Calculated properties

Ti₂MnAl₃ (P6₃/mmc) was studied in DFT-r2SCAN, where its plasma frequency equals 1.57 eV, its rms Fermi velocity equals 1.96 ×10⁵ m/s, its resistivity times mean free path equals 41.8 ×10⁻¹⁶ Ω m², its lowest plasma frequency equals 1.49 eV, its highest plasma frequency equals 1.73 eV and its resistivity times mean free path along best axis equals 35.8 ×10⁻¹⁶ Ω m².